Simulation summary

Task: estimate the r²SCAN+D4 result for trigonal copper(I) fluoride (CuF) [P3121, #152].
Answer: volume of the conventional unit cell 71.04 Å³ and number of formula units Z 3

Task: estimate the DFT (PBEsol) result for triclinic AlZnAgTe3 [P1, #1].
Answer: volume of the conventional unit cell 175.6 Å³ and number of formula units Z 1

Task: estimate the DFT (PBEsol) result for Ba4TiRu3O12 [R-3m] (remark: doubtful).
Answer: volume of the conventional unit cell (hexagonal axes) 788.8 Å³ and number of atoms in the cell 60

Task: estimate the PBEsol+D3(BJ) result for monoclinic Hg3MgS2SeTe [Cm, #8] (remark: doubtful: it relaxed to a cell whose proportions differ from the given one's by over 8%).
Answer: volume of the conventional unit cell 412.9 Å³ and number of formula units Z 2